Compound & Space group & Method & Result \\
\hline
CaCuP & P63/mmc & PBEsol & volume of the unit cell (Z = 2) 106.8 Å³ \\
trigonal CaZrSeO$_6$ & P312 & HSE06 & conventional cell volume (9 atoms) 116.1 Å³ \\
Rb5CuO2S & P4/mmm & r2SCAN+rVV10 & volume of the conventional unit cell 267.8 Å³; number of atoms in the cell 9 \\
hexagonal SiC$_3$ & P-6m2 & GFN1-xTB (tight binding) & unit cell volume (4 atoms) 48.92 Å³ \\